First-principles data

According to r²SCAN+rVV10, VTeF2 (P4/mmm) (remark: not the ground state; doubtful) has a unit cell volume (Z = 1) of 81.59 Å³. According to DFT-PBEsol, CuCdPdEu (F4̄3m) has a unit cell volume (16 atoms) of 306.2 Å³. According to r²SCAN+D4, sulvanite-type TaCu₃Se₄ (P4̄3m) has a unit cell volume (8 atoms) of 178.2 Å³. According to HSE03, GaCu₃ (Pm3̄m) has a unit cell volume (4 atoms) of 50.52 Å³.